formula	space group	theory	average distance from Na to its 6 nearest neighbors [Å]	average distance from Li to its 6 nearest neighbors [Å]
NaLiMgZrSe4	P2/m	DFT-PBEsol	2.868	2.858